Computed values

| formula | symmetry | method | remark | result |
|---|---|---|---|---|
| V2CaO6 | C2/m, monoclinic | r2SCAN+U | - | magnetic moment 0.00 μB/formula unit |
| Mg12Cd5SnSe6S12 | Cm | HSEsol | - | magnetic moment 0.00 μB per formula unit |
| Al6MoTi | P4/mmm, tetragonal | DFT-r2SCAN | - | net moment 0.00 μB/formula unit |
| CoPr3O6 | Cmc21, orthorhombic | r2SCAN+U | 4f moments left out | total magnetic moment 4.0 μB per formula unit |
| LiYPt2 | Fm-3m | DFT-r2SCAN | - | magnetic moment 0.00 μB per formula unit |
| Ge2SbAs3 | Pmc21, orthorhombic | r2SCAN+rVV10 | - | total spin moment 0.00 μB/formula unit |
| RuCoNi2 | R-3m | PBEsol+SOC | another spin order may be lower | net magnetic moment 2.50 μB/formula unit |
| Ni7Pt5 | C222 | DFT-r2SCAN | - | total magnetic moment per formula unit 7.05 μB |
| LiAlS2 | I-42d | DFT-PBE | - | total magnetic moment 0.00 μB/formula unit |
| Rh2UB2C | Fmmm, orthorhombic | PBEsol+SOC | another spin order may be lower | magnetic moment per formula unit 1.48 μB |
| Cr2GeC MAX phase | P63/mmc, hexagonal | revPBE | in its own antiferromagnetic order | magnetic moment 0.00 μB/formula unit |
| Ni5Co2Fe | Cmmm, orthorhombic | HISS | another spin order may be lower | net magnetic moment per f.u. 10.55 Bohr magnetons |